formula & symmetry & method & remark & net moment [μB/formula unit] \\
\hline
tetragonal lanthanum iron aluminum oxide (La$_2$FeAlO$_6$) & P4/mmm & r2SCAN & doubtful; another spin order may be lower & 4.63 \\
trigonal intermetallic Fe$_2$Al & P-3m1 & OFR2 & - & 4.35 \\
Cs2SnF6 & P-3m1 & r2SCAN & - & 0.00 \\
LaCoNiAs2 & I-4m2 & PBEsol & other calculations of this phase find no net moment & 0.69 \\
GaCl3 & C2/m & rev-vdW-DF2 & - & 0.00 \\
tetragonal thallium aluminum fluoride (TlAlF$_6$) & P4$_2$/m & r2SCAN+rVV10 & - & 0.00 \\
tetragonal titanium vanadium oxide (Ti$_2$VO$_6$) & P4$_2$/mnm & r2SCAN+U & - & 0.00 \\
hexagonal intermetallic Cs$_2$MgSn & P6$_3$/mmc & r2SCAN+rVV10 & - & 0.00 \\
tetragonal intermetallic KBaPd$_4$Bi$_4$ & P4mm & r2SCAN & - & 0.00 \\
rhombohedral Mg$_2$NCl & R3m & r2SCAN & - & 0.00 \\
cubic cobalt beryllium silicide (CoBe$_4$Si) & F-43m & r2SCAN & - & 0.00 \\
orthorhombic ZnAlON & Pmn2$_1$ & r2SCAN & - & 0.00 \\
Tl2Mo2TeO9 & C2/c & r2SCAN+rVV10 & - & 0.00 \\
HfCr2N & Amm2 & r2SCAN & doubtful; another spin order may be lower & 1.03 \\
tetragonal intermetallic NaScPd$_6$ & P4/mmm & r2SCAN & - & 0.00 \\
orthorhombic intermetallic WMn & Cmmm & vdW-DF-cx & another spin order may be lower & 1.23 \\